Computed values

monoclinic CaLaGa$_{3}$OS$_{6}$ (No. 4) was studied in r2SCAN, where its Pugh's ductility index (B/G) equals 1.96, its v$_{l}$ equals 5.22 km s⁻¹, its shear sound velocity equals 2.87 km s⁻¹, its average sound velocity equals 3.20 km s⁻¹, its T$_{D}$ equals 341 K and its κ$_{min}$ equals 0.78 W m⁻¹ K⁻¹.

Within r2SCAN+rVV10, monoclinic In$_{2}$AlAsSe$_{3}$ (No. 8) is found to have a Pugh's ductility index (B/G) of 1.85, a v$_{l}$ of 3.63 km s⁻¹, a shear sound velocity of 2.04 km s⁻¹, an average sound velocity of 2.27 km s⁻¹, a T$_{D}$ of 224 K and a κ$_{min}$ of 0.47 W m⁻¹ K⁻¹.

orthorhombic Rb$_{2}$Au$_{3}$Tl (No. 51) was studied in r2SCAN (remark: metallic, and in good metals electrons carry most of the heat), where its Pugh's ductility index (B/G) equals 2.08, its v$_{l}$ equals 2.40 km s⁻¹, its shear sound velocity equals 1.30 km s⁻¹, its average sound velocity equals 1.45 km s⁻¹, its T$_{D}$ equals 139 K and its κ$_{min}$ equals 0.29 W m⁻¹ K⁻¹.

orthorhombic Y$_{2}$CoNiGe$_{4}$ (No. 38) was studied in r2SCAN (remark: metallic, and in good metals electrons carry most of the heat), where its Pugh's ductility index (B/G) equals 2.50, its v$_{l}$ equals 5.00 km s⁻¹, its shear sound velocity equals 2.55 km s⁻¹, its average sound velocity equals 2.86 km s⁻¹, its T$_{D}$ equals 328 K and its κ$_{min}$ equals 0.83 W m⁻¹ K⁻¹.

Within r2SCAN+rVV10, orthorhombic Y$_{2}$Te$_{2}$S (No. 72) is found to have a Pugh's ductility index (B/G) of 2.54, a v$_{l}$ of 4.17 km s⁻¹, a shear sound velocity of 2.12 km s⁻¹, an average sound velocity of 2.38 km s⁻¹, a T$_{D}$ of 230 K and a κ$_{min}$ of 0.49 W m⁻¹ K⁻¹.

Within r2SCAN, KH4C2PO6 (P21) is found to have a Pugh's ductility index (B/G) of 1.58, a v$_{l}$ of 4.14 km s⁻¹, a shear sound velocity of 2.42 km s⁻¹, an average sound velocity of 2.69 km s⁻¹, a T$_{D}$ of 360 K and a κ$_{min}$ of 1.0 W m⁻¹ K⁻¹.

triclinic C$_{8}$H$_{2}$Ag$_{5}$N$_{5}$O$_{9}$ (No. 2) was studied in r2SCAN+rVV10, where its Pugh's ductility index (B/G) equals 3.35, its v$_{l}$ equals 3.67 km s⁻¹, its shear sound velocity equals 1.70 km s⁻¹, its average sound velocity equals 1.91 km s⁻¹, its T$_{D}$ equals 249 K and its κ$_{min}$ equals 0.75 W m⁻¹ K⁻¹.

Within r2SCAN+rVV10, BiSb5 (Cc) (remark: metallic, and in good metals electrons carry most of the heat) is found to have a Pugh's ductility index (B/G) of 1.59, a v$_{l}$ of 3.10 km s⁻¹, a shear sound velocity of 1.81 km s⁻¹, an average sound velocity of 2.01 km s⁻¹, a T$_{D}$ of 189 K and a κ$_{min}$ of 0.37 W m⁻¹ K⁻¹.

Within r2SCAN, hexagonal PdAl$_{6}$Ge$_{2}$ (No. 189) (remark: metallic, and in good metals electrons carry most of the heat) is found to have a Pugh's ductility index (B/G) of 4.97, a v$_{l}$ of 4.97 km s⁻¹, a shear sound velocity of 1.98 km s⁻¹, an average sound velocity of 2.24 km s⁻¹, a T$_{D}$ of 261 K and a κ$_{min}$ of 0.76 W m⁻¹ K⁻¹.

Within r2SCAN, Ti4MoC4N (R-3m) (remark: metallic, and in good metals electrons carry most of the heat) is found to have a Pugh's ductility index (B/G) of 1.39, a v$_{l}$ of 9.88 km s⁻¹, a shear sound velocity of 5.99 km s⁻¹, an average sound velocity of 6.62 km s⁻¹, a T$_{D}$ of 914 K and a κ$_{min}$ of 2.6 W m⁻¹ K⁻¹.

sanguite (KCuCl$_{3}$) was studied in r2SCAN+rVV10, where its Pugh's ductility index (B/G) equals 1.92, its v$_{l}$ equals 3.57 km s⁻¹, its shear sound velocity equals 1.98 km s⁻¹, its average sound velocity equals 2.21 km s⁻¹, its T$_{D}$ equals 227 K and its κ$_{min}$ equals 0.50 W m⁻¹ K⁻¹.

Within r2SCAN, trigonal SrTaSbO$_{6}$ (No. 163) is found to have a Pugh's ductility index (B/G) of 2.16, a v$_{l}$ of 5.13 km s⁻¹, a shear sound velocity of 2.75 km s⁻¹, an average sound velocity of 3.07 km s⁻¹, a T$_{D}$ of 374 K and a κ$_{min}$ of 0.99 W m⁻¹ K⁻¹.

cubic AuSn (No. 225) was studied in r2SCAN (remark: metallic, and in good metals electrons carry most of the heat), where its Pugh's ductility index (B/G) equals 7.04, its v$_{l}$ equals 2.94 km s⁻¹, its shear sound velocity equals 1.01 km s⁻¹, its average sound velocity equals 1.15 km s⁻¹, its T$_{D}$ equals 121 K and its κ$_{min}$ equals 0.34 W m⁻¹ K⁻¹.

tetragonal NiAl$_{2}$S$_{4}$ (No. 91) was studied in r2SCAN, where its Pugh's ductility index (B/G) equals 1.86, its v$_{l}$ equals 7.27 km s⁻¹, its shear sound velocity equals 4.06 km s⁻¹, its average sound velocity equals 4.52 km s⁻¹, its T$_{D}$ equals 519 K and its κ$_{min}$ equals 1.3 W m⁻¹ K⁻¹.

triclinic Ag$_{2}$W$_{2}$O$_{7}$ (No. 2) was studied in r2SCAN, where its Pugh's ductility index (B/G) equals 2.69, its v$_{l}$ equals 3.57 km s⁻¹, its shear sound velocity equals 1.78 km s⁻¹, its average sound velocity equals 2.00 km s⁻¹, its T$_{D}$ equals 249 K and its κ$_{min}$ equals 0.69 W m⁻¹ K⁻¹.

orthorhombic BaTeS$_{3}$ (No. 62) was studied in r2SCAN+rVV10, where its Pugh's ductility index (B/G) equals 1.83, its v$_{l}$ equals 3.57 km s⁻¹, its shear sound velocity equals 2.01 km s⁻¹, its average sound velocity equals 2.24 km s⁻¹, its T$_{D}$ equals 219 K and its κ$_{min}$ equals 0.46 W m⁻¹ K⁻¹.

Within r2SCAN, Ag3Zn2Al (P4/mmm) (remark: metallic, and in good metals electrons carry most of the heat) is found to have a Pugh's ductility index (B/G) of 3.69, a v$_{l}$ of 4.20 km s⁻¹, a shear sound velocity of 1.87 km s⁻¹, an average sound velocity of 2.11 km s⁻¹, a T$_{D}$ of 251 K and a κ$_{min}$ of 0.71 W m⁻¹ K⁻¹.

monoclinic Fe$_{2}$Ge$_{3}$O$_{8}$ (No. 12) was studied in r2SCAN+U, where its Pugh's ductility index (B/G) equals 2.63, its v$_{l}$ equals 6.73 km s⁻¹, its shear sound velocity equals 3.38 km s⁻¹, its average sound velocity equals 3.79 km s⁻¹, its T$_{D}$ equals 514 K and its κ$_{min}$ equals 1.6 W m⁻¹ K⁻¹.

Within r2SCAN+rVV10, orthorhombic CsPrCdTe$_{3}$ (No. 63) is found to have a Pugh's ductility index (B/G) of 1.62, a v$_{l}$ of 2.59 km s⁻¹, a shear sound velocity of 1.51 km s⁻¹, an average sound velocity of 1.68 km s⁻¹, a T$_{D}$ of 147 K and a κ$_{min}$ of 0.27 W m⁻¹ K⁻¹.

tetragonal SrLa$_{2}$S$_{2}$F$_{4}$ (No. 139) was studied in r2SCAN, where its Pugh's ductility index (B/G) equals 1.94, its v$_{l}$ equals 5.47 km s⁻¹, its shear sound velocity equals 3.03 km s⁻¹, its average sound velocity equals 3.37 km s⁻¹, its T$_{D}$ equals 382 K and its κ$_{min}$ equals 0.93 W m⁻¹ K⁻¹.

Within r2SCAN+rVV10, hexagonal BaCuSb (No. 187) is found to have a Pugh's ductility index (B/G) of 1.56, a v$_{l}$ of 3.91 km s⁻¹, a shear sound velocity of 2.30 km s⁻¹, an average sound velocity of 2.55 km s⁻¹, a T$_{D}$ of 248 K and a κ$_{min}$ of 0.50 W m⁻¹ K⁻¹.

Within r2SCAN, tetragonal VRh$_{6}$Pt (No. 123) (remark: metallic, and in good metals electrons carry most of the heat) is found to have a Pugh's ductility index (B/G) of 1.88, a v$_{l}$ of 6.04 km s⁻¹, a shear sound velocity of 3.37 km s⁻¹, an average sound velocity of 3.75 km s⁻¹, a T$_{D}$ of 466 K and a κ$_{min}$ of 1.2 W m⁻¹ K⁻¹.

orthorhombic Sc$_{3}$CoRu$_{2}$ (No. 65) was studied in r2SCAN (remark: metallic, and in good metals electrons carry most of the heat), where its Pugh's ductility index (B/G) equals 2.15, its v$_{l}$ equals 5.56 km s⁻¹, its shear sound velocity equals 2.98 km s⁻¹, its average sound velocity equals 3.33 km s⁻¹, its T$_{D}$ equals 392 K and its κ$_{min}$ equals 1.0 W m⁻¹ K⁻¹.

orthorhombic Ca$_{2}$Pd$_{5}$Ga$_{5}$ (No. 47) was studied in r2SCAN (remark: metallic, and in good metals electrons carry most of the heat), where its Pugh's ductility index (B/G) equals 2.64, its v$_{l}$ equals 4.58 km s⁻¹, its shear sound velocity equals 2.30 km s⁻¹, its average sound velocity equals 2.58 km s⁻¹, its T$_{D}$ equals 294 K and its κ$_{min}$ equals 0.75 W m⁻¹ K⁻¹.